First-principles data

Q: What does r2SCAN+rVV10 give for Cs2Sb3Te6 (C2/m)?
A: The cell volume is 887.3 Å³ and the number of formula units Z is 2.

Q: What does r2SCAN+rVV10 give for Ba3Zn2Ge4 (C2/m)?
A: The cell volume (Z = 2) is 486.7 Å³.

Q: What does r2SCAN+U+rVV10 give for TiVBr2Cl2 (P2/m)?
A: The cell volume is 147.2 Å³, the number of formula units Z is 1 and the volume per atom is 24.53 Å³.

Task: estimate the PET-MAD-S 1.6 (machine-learned potential) result for indium(II) sulfide (Pm-3m).
Answer: cell volume 41.11 Å³, number of formula units Z 1 and volume per atom 20.55 Å³

Task: estimate the r2SCAN+D4 result for FrLi3Al8Sb4Te8 (I-4m2).
Answer: cell volume 1475 Å³ and number of formula units Z 2

Task: estimate the r2SCAN result for Ti6Os5Hg (P4/mmm).
Answer: cell volume 183.1 Å³ and number of atoms in the cell 12

Task: estimate the PBE+D3(BJ) result for Sb2SSeTe (R3m).
Answer: cell volume (hexagonal axes) 402.3 Å³ and number of formula units Z 3

Task: estimate the SevenNet-0 (machine-learned potential) result for Sr2HfTiO6 (P4/mmm).
Answer: cell volume 132.8 Å³ and number of atoms in the cell 10

Q: What does r2SCAN give for Ag4Co (I4/m)?
A: The cell volume is 163.4 Å³ and the number of formula units Z is 2.

Q: What does PBEsol give for B2 WMo (Pm-3m)?
A: The cell volume is 30.99 Å³ and the number of formula units Z is 1.

Q: What does PET-OMat-S (machine-learned potential) give for Mo4Fe (I4/m)?
A: The cell volume is 150.2 Å³, the number of formula units Z is 2 and the volume per atom is 15.02 Å³.

Task: estimate the GFN1-xTB (tight binding) result for In5BN6 (Cm).
Answer: cell volume (24 atoms) 367.6 Å³

Task: estimate the rev-vdW-DF2 result for HfZrTiTe4Se2 (Cm).
Answer: cell volume (Z = 2) 491.5 Å³

Task: estimate the PET-OMat-S+D3(BJ) (machine-learned potential) result for NaNbS3 (R3m).
Answer: cell volume (hexagonal axes, Z = 3) 341.9 Å³

Q: What does GAM give for HfNbTa2Ge2 (Cmcm)?
A: The cell volume is 424.1 Å³, the number of atoms in the cell is 24 and the volume per atom is 17.67 Å³.

Q: What does r2SCAN give for Ni2Zn3 (I4/mmm)?
A: The cell volume is 121.0 Å³ and the number of atoms in the cell is 10.

Task: estimate the MS2 result for TiIn (P4/mmm).
Answer: cell volume (Z = 1) 37.23 Å³ and volume per atom 18.62 Å³

Task: estimate the PBE result for Mn3Al9Si (P63/mmc).
Answer: cell volume 370.2 Å³ and number of formula units Z 2

Q: What does PW91 give for yttrium trialuminide (Fm-3m)?
A: The cell volume is 324.4 Å³ and the number of formula units Z is 4.

Task: estimate the rVV10 result for C26H16 (P-1).
Answer: cell volume 754.7 Å³, number of formula units Z 2 and volume per atom 8.984 Å³

Q: What does LDA give for B2PAs (I-42d)?
A: The cell volume is 196.9 Å³ and the number of formula units Z is 4.

Task: estimate the PET-MAD-S 1.6 (machine-learned potential) result for ScGa2BN4 (Pm).
Answer: cell volume (8 atoms) 83.61 Å³ and volume per atom 10.45 Å³

Q: What does r2SCAN give for LaYAgZn (P4mm)?
A: The cell volume is 100.2 Å³ and the number of atoms in the cell is 4.

Q: What does LDA give for Li2ClF (P4/mmm)?
A: The cell volume (4 atoms) is 47.68 Å³.

Q: What does r2SCAN give for SmPtP (P-6m2)?
A: The cell volume (Z = 1) is 59.43 Å³.

Task: estimate the PBE result for BaPdF2 (Fm-3m).
Answer: cell volume 274.6 Å³, number of atoms in the cell 16 and volume per atom 17.16 Å³

Q: What does PBE+D3 give for Cd12Ge17B8O58 (P-4)?
A: The cell volume (95 atoms) is 1074 Å³.

Task: estimate the HSE06+D3(BJ) result for Ba2GaAl (R3m).
Answer: cell volume (hexagonal axes) 457.1 Å³ and number of formula units Z 3

Task: estimate the PBE result for TiZr2VSi4 (Pmm2).
Answer: cell volume (8 atoms) 127.6 Å³ and volume per atom 15.95 Å³

Q: What does MACE-MPA-0 (machine-learned potential) give for CaWO4 (I41/a)?
A: The cell volume is 328.9 Å³ and the number of formula units Z is 4.

Q: What does PBEsol give for LuAlB2O6 (R-3)?
A: The cell volume (hexagonal axes, Z = 3) is 284.6 Å³.

Q: What does r2SCAN+rVV10 give for Ge2SiP4 (Pnnm)?
A: The cell volume is 1235 Å³, the number of formula units Z is 8 and the volume per atom is 22.06 Å³.